According to PET-OMat-S (machine-learned potential), Pd3Se4 (C2/m) has a conventional cell volume of 280.3 Å³, a number of formula units Z of 2 and a volume per atom of 20.02 Å³.
At the r2SCAN+U level, MoBO3 (P6322, No. 182) shows a unit cell volume (10 atoms) of 103.0 Å³ and a volume per atom of 10.30 Å³.
According to SevenNet-0 (machine-learned potential), Sc$_{2}$MnAg (No. 123) has a unit cell volume of 75.72 Å³ and a number of atoms in the cell of 4.
At the r2SCAN level, Sn (No. 194) shows a unit cell volume (8 atoms) of 282.7 Å³ and a volume per atom of 35.34 Å³.
At the PET-MAD-S 1.6 (machine-learned potential) level, PbZnS2 (R-3m) shows a unit cell volume (hexagonal axes, 12 atoms) of 251.5 Å³.
According to r2SCAN, cubic perovskite BaZrO$_{3}$ has a volume of the unit cell (5 atoms) of 74.60 Å³ and a volume per atom of 14.92 Å³.
According to PBEsol, Mn7Ge (Fm-3m) (remark: doubtful) has a unit-cell volume of 358.5 Å³, a number of atoms in the cell of 32 and a volume per atom of 11.20 Å³.
According to PBEsol, YAu$_{2}$P$_{2}$ (No. 139) has a volume of the unit cell of 182.3 Å³, a number of formula units Z of 2 and a volume per atom of 18.23 Å³.